First-principles data

Within LDA, Cs2Ag3I2Br3 in C2/m is found to have a volume of the conventional unit cell of 619.6 Å³, a number of atoms in the cell of 20 and a volume per atom of 30.98 Å³.
Within PBE, CdSnAs2 in Pna21 is found to have a volume of the conventional unit cell of 470.7 Å³, a number of formula units Z of 4 and a volume per atom of 29.42 Å³.
ZrSnO4 in P2/c was studied in HSE06, where its volume of the conventional unit cell (12 atoms) equals 145.7 Å³.
Ni2AuGa in Fm-3m was studied in PBEsol, where its volume of the conventional unit cell equals 205.5 Å³ and its number of formula units Z equals 4.
AuCo3Sn4 in P2/m was studied in PET-OMat-S (machine-learned potential), where its volume of the conventional unit cell equals 148.9 Å³ and its number of formula units Z equals 1.
MoRuIr6Co4 in P-1 was studied in r2SCAN (remark: doubtful), where its volume of the conventional unit cell (12 atoms) equals 159.6 Å³.
Ti2V2CN in C2/m was studied in PBEsol, where its volume of the conventional unit cell equals 274.7 Å³, its number of formula units Z equals 4 and its volume per atom equals 11.44 Å³.
B4AlNP4 in R3m was studied in SevenNet-0 (machine-learned potential), where its volume of the conventional unit cell (hexagonal axes) equals 344.8 Å³ and its number of formula units Z equals 3.
SrAl2Y in Fm-3m was studied in WC, where its volume of the conventional unit cell equals 412.3 Å³, its number of atoms in the cell equals 16 and its volume per atom equals 25.77 Å³.
Within optB88-vdW, Ca3PdCu in P2_1/m is found to have a volume of the conventional unit cell (Z = 2) of 254.2 Å³.
W17Re12 in I-43m was studied in r2SCAN, where its volume of the conventional unit cell (58 atoms) equals 910.0 Å³.
Within r2SCAN, Nb3V2Cr in Cmmm is found to have a volume of the conventional unit cell (12 atoms) of 184.4 Å³.
Within PBEsol, alpha-LiMgN in F-43m is found to have a volume of the conventional unit cell (Z = 4) of 122.4 Å³.
Sn2Ge2S6SeTe in Cm was studied in PET-OMat-S (machine-learned potential), where its volume of the conventional unit cell equals 570.4 Å³ and its number of formula units Z equals 2.
Within PBEsol, rock-salt YAs is found to have a volume of the conventional unit cell of 189.7 Å³ and a number of atoms in the cell of 8.
Sc4Po3Te in Pm-3m was studied in PBEsol, where its volume of the conventional unit cell equals 210.0 Å³ and its number of formula units Z equals 1.
Within r2SCAN, Cu2WO4 in P-1 is found to have a volume of the conventional unit cell of 350.6 Å³ and a number of atoms in the cell of 28.
CoCu2 in I4/mmm was studied in PBE, where its volume of the conventional unit cell (Z = 2) equals 69.81 Å³ and its volume per atom equals 11.64 Å³.
Within r2SCAN, Sb3Se2 in R-3m is found to have a volume of the conventional unit cell (hexagonal axes, Z = 3) of 426.2 Å³.
Within r2SCAN, Sn3InN in Pm-3m is found to have a volume of the conventional unit cell (5 atoms) of 111.4 Å³.
Within r2SCAN, Cu3SeBr2 in Imm2 is found to have a volume of the conventional unit cell (Z = 2) of 264.1 Å³.
Ba2Ni3 in P-3m1 was studied in HSE06, where its volume of the conventional unit cell equals 139.6 Å³, its number of atoms in the cell equals 5 and its volume per atom equals 27.93 Å³.
Within LDA, CuAu-ordered CuInTe2 in P-4m2 is found to have a volume of the conventional unit cell of 113.8 Å³ and a number of formula units Z of 1.
Within r2SCAN, Ga3AlNAs3 in Pmm2 is found to have a volume of the conventional unit cell of 152.9 Å³ and a number of formula units Z of 1.